First-principles data

With GGA-PBEsol, we obtain for GeZrO3 [Amm2] a volume of the unit cell (Z = 2) of 138.9 Å³.
Calculations on L12 ScPt3 [Pm-3m] with GGA-PBEsol yield a unit-cell volume of 61.70 Å³, a number of atoms in the cell of 4 and a volume per atom of 15.42 Å³.
With r²SCAN, we obtain for La3Pd2Ge2 [Immm] a volume of the unit cell of 357.0 Å³, a number of atoms in the cell of 14 and a volume per atom of 25.50 Å³.
With r²SCAN, we obtain for Ga2SbBi [I-42d] a cell volume (Z = 4) of 486.0 Å³ and a volume per atom of 30.37 Å³.
With GGA-PBE, we obtain for LiCuHf2Se5 [Cmcm] a unit cell volume (36 atoms) of 854.7 Å³.
With EAM (force field), we obtain for FeCo2 [P-6m2] a unit-cell volume of 67.26 Å³ and a number of formula units Z of 2.
Calculations on BaBeSiO4 [Cm] with MACE-MPA-0 (machine-learned potential) yield a unit-cell volume (Z = 2) of 196.7 Å³.
Calculations on ordered In0.6Ga0.4P0.6As0.4 [Imm2] with PET-OMAD-S (machine-learned potential) yield a volume of the unit cell of 485.1 Å³ and a number of atoms in the cell of 20.
Calculations on CaTiN2 [P4/nmm] with r2SCAN+rVV10 yield a unit cell volume of 106.7 Å³, a number of atoms in the cell of 8 and a volume per atom of 13.34 Å³.
Calculations on In7Se2S7 [C2/m] with r2SCAN+rVV10 yield a unit-cell volume of 728.6 Å³, a number of formula units Z of 2 and a volume per atom of 22.77 Å³.
With HISS, we obtain for Sn2Si4C5Ge [Pmm2] a cell volume (12 atoms) of 159.1 Å³.
Calculations on Tl4TiO3S [P21/m] with r2SCAN+rVV10 yield a cell volume of 412.4 Å³ and a number of formula units Z of 2.
Calculations on Ac2SeF4 [R3m] with r2SCANh yield a unit cell volume (hexagonal axes) of 386.4 Å³ and a number of atoms in the cell of 21.
With LDA, we obtain for AuAg3 [Pmm2] a unit cell volume (Z = 1) of 64.80 Å³.
With r2SCAN+rVV10, we obtain for ordered Cd0.5Zn0.5S [P-4m2] a cell volume of 88.12 Å³ and a number of atoms in the cell of 4.
Calculations on C12H36I4O6S6Zn [R-3] with r2SCAN+rVV10 yield a volume of the unit cell (hexagonal axes) of 2237 Å³ and a number of formula units Z of 3.
Calculations on V6MoMn [Cmmm] with PET-OMat-S (machine-learned potential) yield a unit cell volume (Z = 2) of 212.8 Å³.
With GGA-PBEsol, we obtain for CoRuAg16 [C2/m] (remark: doubtful) a unit cell volume of 582.6 Å³ and a number of atoms in the cell of 36.
With GGA-PBEsol, we obtain for ordered MgAl0.5In1.5Te4 [C2] a volume of the conventional unit cell (28 atoms) of 947.4 Å³.
With r²SCAN, we obtain for K4Bi2O5 [P-1] a cell volume V of 453.9 Å³ and a number of formula units Z of 2.
Calculations on hR3-CaSi2 with AM05 yield a unit cell volume (hexagonal axes) of 197.3 Å³ and a number of formula units Z of 3.
With r2SCAN+rVV10, we obtain for RbCuGa2Br8 [P-3] a cell volume (12 atoms) of 351.0 Å³.
Calculations on Ti4VCN4 [R3m] with GFN1-xTB (tight binding) yield a cell volume (hexagonal axes) of 263.9 Å³, a number of formula units Z of 3 and a volume per atom of 8.796 Å³.
With GGA-PBE, we obtain for RhIr2 [P-3m1] a unit cell volume of 42.98 Å³ and a number of atoms in the cell of 3.
With r2SCAN+rVV10, we obtain for FrKNaSb [P-3m1] a volume of the unit cell (8 atoms) of 336.6 Å³ and a volume per atom of 42.08 Å³.
Calculations on LuAgO2 [P63/mmc] with mBEEF yield a unit cell volume (8 atoms) of 126.2 Å³.
With r2SCAN+rVV10, we obtain for EuGdAgS3 [C2/m] a unit cell volume (24 atoms) of 549.1 Å³.
With r²SCAN, we obtain for Ca13Ir2 [P-1] a volume of the conventional unit cell (Z = 1) of 575.1 Å³.
With GGA-PBEsol, we obtain for TaV2CrN4 [R3m] (remark: doubtful) a volume of the conventional unit cell (hexagonal axes) of 218.4 Å³ and a number of atoms in the cell of 24.
With r2SCAN+rVV10, we obtain for Ge2RuI6 [P2/m] a volume of the conventional unit cell of 311.9 Å³ and a number of atoms in the cell of 9.
With SevenNet-0 (machine-learned potential), we obtain for Y2CuInC [P4/mmm] a unit cell volume (Z = 1) of 102.3 Å³.
Calculations on NdRh2P2 [P4/nmm] with r²SCAN yield a unit cell volume (Z = 2) of 164.9 Å³ and a volume per atom of 16.49 Å³.